Calculated properties

crystal, symmetry, method, result
YSc2Ga4, I4/mmm, r2SCAN, "unscreened Drude plasma energy 4.34 eV; minimum principal-axis bare plasma energy ħω_p,min 4.22 eV; lowest plasmon energy ħω_pl 14.10 eV; αs (opaque sample) 45 %; visible light transmittance of a 10 nm film 27 %; spectral extent of optical hyperbolicity 0.00 eV"
AgCu₂Pd₅, I4/mmm, r2SCAN, "unscreened Drude plasma energy 6.09 eV; minimum principal-axis bare plasma energy ħω_p,min 5.59 eV; −ε1/ε2 at 633 nm 0.66; αs (opaque sample) 29 %; visible light transmittance of a 10 nm film 27 %; spectral extent of optical hyperbolicity 0.00 eV"
RuNi₂Y₆, Immm, r2SCAN, "unscreened Drude plasma energy 1.72 eV; minimum principal-axis bare plasma energy ħω_p,min 1.45 eV; lowest plasmon energy ħω_pl 12.39 eV; −ε1/ε2 at 633 nm 0.03; αs (opaque sample) 44 %; visible light transmittance of a 10 nm film 23 %"
Zr2Sb, I4/mmm, r2SCAN, "unscreened Drude plasma energy 3.65 eV; minimum principal-axis bare plasma energy ħω_p,min 2.54 eV; lowest plasmon energy ħω_pl 17.51 eV; −ε1/ε2 at 633 nm 0.21; αs (opaque sample) 45 %; visible light transmittance of a 10 nm film 33 %"
Pt₂CaGe₂, P4/nmm, r2SCAN, "unscreened Drude plasma energy 4.88 eV; minimum principal-axis bare plasma energy ħω_p,min 2.04 eV; lowest plasmon energy ħω_pl 15.05 eV; −ε1/ε2 at 633 nm 0.85; αs (opaque sample) 34 %; visible light transmittance of a 10 nm film 38 %"
GaIr₂LaSi, I4mm, r2SCAN, "unscreened Drude plasma energy 4.38 eV; minimum principal-axis bare plasma energy ħω_p,min 3.39 eV; lowest plasmon energy ħω_pl 14.94 eV; αs (opaque sample) 48 %; visible light transmittance of a 10 nm film 29 %; spectral extent of optical hyperbolicity 0.00 eV"
PdIrMgY, F4̄3m, r2SCAN, unscreened Drude plasma energy 3.62 eV; lowest plasmon energy ħω_pl 12.63 eV; −ε1/ε2 at 633 nm 0.88; αs (opaque sample) 32 %; visible light transmittance of a 10 nm film 35 %; average interband contribution to Im(ε) in the 800–2500 nm range 58
AuPdSc₂, Fm3̄m, r2SCAN, unscreened Drude plasma energy 6.21 eV; lowest plasmon energy ħω_pl 11.72 eV; −ε1/ε2 at 633 nm 0.87; αs (opaque sample) 38 %; visible light transmittance of a 10 nm film 65 %; average interband contribution to Im(ε) in the 800–2500 nm range 7.6